MnCmTeO6 [C2/c] | r²SCAN+U | unit cell volume (36 atoms) 470.9 Å³
Co2 Ga3 Ir1 [P4/mmm] | r2SCAN | unit cell volume (6 atoms) 74.53 Å³
YPO₄ (yttrium phosphate) [P6₂22] | r2SCAN | unit cell volume 367.7 Å³ | number of atoms in the cell 18
K1 Rb3 S2 [P4̄m2] | PBE0-1/3 | unit cell volume 226.6 Å³ | number of formula units Z 1 | volume per atom 37.77 Å³
Ba3 O4 [I4/mmm] | r2SCAN | unit cell volume 275.7 Å³ | number of atoms in the cell 14 | volume per atom 19.69 Å³
Ag1 Ba1 Mg1 [P4/nmm] | HISS | unit cell volume (6 atoms) 198.9 Å³
BeS (beryllium sulfide) [P4₂/mnm] | r2SCAN | unit cell volume (Z = 4) 121.0 Å³
Cd4 S2 Se1 Te1 [C2/m] | PET-OMat-S (machine-learned potential) | unit cell volume 377.7 Å³ | number of atoms in the cell 16 | volume per atom 23.61 Å³
Cd1 Ni2 Sc3 [P4/mmm] | LDA | unit cell volume (Z = 1) 99.37 Å³ | volume per atom 16.56 Å³
tetragonal diplatinum silicide | vdW-DF | unit cell volume 99.63 Å³ | number of atoms in the cell 6 | volume per atom 16.60 Å³
Al6 Nb1 Pt2 W3 [R3m] | MACE-MPA-0 (machine-learned potential) | unit cell volume (hexagonal axes) 528.5 Å³ | number of formula units Z 3
Ag1 Cs1 Po1 [P4/nmm] | WC | unit cell volume (Z = 2) 218.7 Å³
Ge8 Mg3 O20 Zn1 [Pm] | MACE-MPA-0 (machine-learned potential) | unit cell volume (32 atoms) 334.4 Å³
Ba1 Mn1 O6 Sr1 Te1 [F4̄3m] | HSE06 (remark: not the ground state) | unit cell volume (40 atoms) 538.5 Å³ | volume per atom 13.46 Å³
Co1 Pd1 Pt2 Si4 [Pm] | PBE | unit cell volume (8 atoms) 115.3 Å³
HfTiSi [P4/nmm] | r2SCAN | unit cell volume (6 atoms) 102.6 Å³
Al1 Cu1 Se3 Zn1 [Cm] | HSE06 | unit cell volume 268.3 Å³ | number of formula units Z 2
C₃H₅F₅N₂Ti [P1̄] | r²SCAN+rVV10 | unit cell volume (64 atoms) 650.2 Å³ | volume per atom 10.16 Å³
Br4 P4 Sn7 [C2/m] | r2SCAN | unit cell volume 934.8 Å³ | number of formula units Z 2
CaNi4In2Sn [R-3m] | HSE06 | unit cell volume (hexagonal axes) 403.5 Å³ | number of formula units Z 3
HgV₂O₆ (mercury(II) metavanadate) [P1̄] | r²SCAN+rVV10 | unit cell volume (9 atoms) 115.9 Å³
Se4 Ti3 [P6₃/m] | SevenNet-l3i5 (machine-learned potential) | unit cell volume 305.0 Å³ | number of atoms in the cell 14 | volume per atom 21.79 Å³
As1 B3 In1 Sb3 [Pmm2] | MACE-MPA-0 (machine-learned potential) (remark: doubtful: it relaxed to a cell whose proportions differ from the given one's by over 8%) | unit cell volume (8 atoms) 165.6 Å³
Al7 Ga1 N4 P4 [R3m] | r2SCAN | unit cell volume (hexagonal axes) 723.6 Å³ | number of atoms in the cell 48
Al2 Cu1 Pt1 [P4/mmm] | PBE | unit cell volume (Z = 1) 56.39 Å³
Hg1 Ni3 Rb1 S2 [R3̄m] | PBEsol | unit cell volume (hexagonal axes, 21 atoms) 454.2 Å³
NaLi2LaH6 [Fm-3m] | PBE | unit cell volume (Z = 4) 391.2 Å³
Al1 In1 Se2 [C2/c] | PBEsol | unit cell volume 402.4 Å³ | number of formula units Z 4 | volume per atom 25.15 Å³
LuTiO₃ perovskite | r²SCAN+U | unit cell volume (20 atoms) 225.6 Å³
Ag2 Ca1 S4 Sn1 [I4̄2m] | r²SCAN+rVV10 | unit cell volume 401.9 Å³ | number of formula units Z 2
Ba4Sr4Mg [I4/m] | r2SCAN | unit cell volume 1028 Å³ | number of atoms in the cell 18
B6 Cd1 Hf1 O18 Sr6 [R3̄] | r2SCAN | unit cell volume (hexagonal axes, Z = 3) 1207 Å³ | volume per atom 12.57 Å³